Calculated properties

Nb₂Pd₉Sb (P4/mmm, no. 123) by DFT-r2SCAN → size of the Sb NMR quadrupolar coupling CQ 16.2 MHz, highest Sb NQR frequency 4.86 MHz
LaGa6 (P4/nbm) by DFT-r2SCAN → number of electrons in occupied 4p states per Ga atom 2.0, band center ε_4p − EF of occupied Ga states -3.61 eV
LaCo₃Si₂ (Imma, no. 74) by DFT-r2SCAN → ⟨q_Bader⟩(La) 1.40 e, ⟨q_Bader⟩(Co) -0.52 e, ⟨q_Bader⟩(Si) 0.08 e
Ag₂PbFeF₈ (P2/m, no. 10) by r2SCAN+U shifted to the HSE06 gap → refractive index at 589 nm for light polarized along b 1.23, index of refraction at 589 nm along a principal axis tilted 12° from a 1.70, refractive index at 589 nm at 18° to the c axis 1.84
CrMn₂ (P6₃/mmc, no. 194) by DFT-r2SCAN → density of electronic states at εF 0.59 per eV per atom
GaBF₄ (Pnma, no. 62) by DFT-r2SCAN → Pugh's ductility index (B/G) 1.91, longitudinal sound velocity vL 2.63 km/s, transverse sound velocity 1.46 km/s, mean acoustic wave velocity 1.63 km/s, θD 201 K, κ_min 0.53 W/mK
LuYO2(O2) (Cm), electrons by r2SCAN + SOC → thermopower at 300 K for a doping level of 1e+18 cm⁻³ -761 μV/K, thermopower at 300 K for a doping level of 1e+19 cm⁻³ -562 μV/K, thermopower at 300 K for a doping level of 1e+20 cm⁻³ -364 μV/K, thermopower at 300 K for a doping level of 1e+21 cm⁻³ -170 μV/K
strontium zirconium selenide (SrZrSe₃) (Pnma, no. 62) by r2SCAN+rVV10 and r2SCAN → average longitudinal optical (LO) phonon energy 25 meV
Ag₂MnAlSe₄ (I4̄, no. 82) by r2SCAN+rVV10 → saturation magnetic polarisation Js 0.24 T, spin polarization P at the Fermi energy 100 %
β-barium hydroxide, mobile holes (h⁺) by r2SCAN + SOC (remark: The holes are so heavy that they may hop rather than move in bands, which the calculation assumes) → maximum S²σ/τ at 300 K 4.0 ×10¹⁰ W/(m K² s)
LaIrSbO₆ (P312, no. 149) by DFT-r2SCAN → average electron effective mass 6.90 m_e
Ca3C3S (Cm) by DFT-r2SCAN → dE_g/dP -43.4 meV/GPa, calculated dE_g/d ln V 2.41 eV, calculated volume deformation potential of the minimum direct band gap 2.02 eV, K 55.5 GPa
Hf2Ir3Ni3 (Pmmm), -0.75% biaxial strain in the (010) plane by DFT-PBEsol → mean density of states in a window of roughly ±0.2 eV centred on EF 0.817 states/eV per atom, strain energy per atom 1.968 meV/atom, average in-plane stress (σxx + σyy)/2 (tensile > 0) -2.955 GPa
ScRh₄B₄ (P4₂/nmc, no. 137) by DFT-r2SCAN → Drude plasma frequency 3.62 eV, √⟨v_F²⟩ 3.38 ×10⁵ m/s, ρ0 × λ 13.9 ×10⁻¹⁶ Ω m², minimum unscreened plasma frequency 3.21 eV, maximum Drude plasma frequency 3.81 eV, product of bulk resistivity and mean free path (ρ0λ) along the optimal axis 13.2 ×10⁻¹⁶ Ω m²
Ba₅Re₃O₁₅Br (P6₃cm, no. 185) by DFT-r2SCAN (remark: without LO-TO splitting) → highest phonon wavenumber at q = 0 (without LO–TO splitting) 936 cm-1
Ni₄PtIn (F4̄3m, no. 216) by DFT-r2SCAN → density of electronic states at εF 0.79 per eV per atom